Compound; Space group; Case; Method; Remark; Calculated energy gap between occupied and unoccupied states [eV]
InGa3Se4; No. 11; neutral vacancy on the Ga sublattice (V_{Ga}) (site 2 of 3), supercell of 32 atoms; PBE+D3(BJ); -; 0.000
Ga3AsSb2; No. 6; Ge atom occupying a Ga lattice site (Ge_{Ga}) (site 3 of 6), 1 of 12 replaced; PBEsol; -; 0.000
HfWO5; No. 51; Nb atom occupying a W lattice site (Nb_{W}), 1 of 4 replaced; PBE; -; 0.000
MgZn3O4; No. 121; Al atom occupying a Zn lattice site (Al_{Zn}) (site 2 of 2), 1 of 12 replaced; PBE; -; 0.000
2H-WSe2; P63/mmc; neutral Se interstitial, under +0.5% of biaxial strain in the (0001) plane, 24-atom cell; GFN1-xTB (tight binding); doubtful: it relaxed to a cell whose proportions differ from the given one's by over 8%; 0.000
SiGe; No. 8; As atom occupying a Ge lattice site (As_{Ge}) (site 3 of 5), As doping level: 20%; PBEsol; -; 0.000
NaLiSbNbO6; R3; Ti substituting for Sb, 1 in 4; PBE0; -; 0.000
BaScGeH; No. 187; La atom occupying a Ba lattice site (La_{Ba}), 1 of 8 replaced; revPBE; -; 0.000
Al2SbBi; No. 115; Se atom occupying a Bi lattice site (Se_{Bi}), Se doping level: 12.5%; revPBE; -; 0.000
Ga4Al2N3P3; No. 156; Cd atom occupying a Ga lattice site (Cd_{Ga}) (site 1 of 4), 1 of 12 replaced; r2SCAN; -; 0.000
Zn3SSeTe; No. 156; neutral Zn on the Te site (Zn_{Te}), supercell of 24 atoms; HSE06@PBE; -; 0.000
Sc4AlN5; No. 166; -; vdW-DF-cx; -; 0.099